DFT results

r²SCAN gives Sn4Ti6Y in R-3m a states at the Fermi level of 0.63 per eV per atom.